Hf6PtPb [Pm-3] / r2SCAN / cell volume V (8 atoms): 166.0 Å³
SrTiPb2O6 [P4mm] / PBEsol / cell volume V (10 atoms): 140.2 Å³ / volume per atom: 14.02 Å³
VRu2Si [Fm-3m] / MS-B86bl (remark: not the ground state) / cell volume V (16 atoms): 205.8 Å³
YGeTaO6 [P-31c] / HSE06 / cell volume V: 218.1 Å³ / number of atoms in the cell: 18
Ni2SSe [Cmmm] / WC / cell volume V (16 atoms): 272.8 Å³ / volume per atom: 17.05 Å³
Li2NiF4 [P1] / HSE06 / cell volume V (Z = 5): 358.4 Å³ / volume per atom: 10.24 Å³
Sc6ZrTi [Pmm2] / PBEsol / cell volume V: 179.0 Å³ / number of formula units Z: 1 / volume per atom: 22.38 Å³
HfTaVC2 [R3m] / PET-OMAD-S (machine-learned potential) / cell volume V (hexagonal axes): 183.8 Å³ / number of atoms in the cell: 15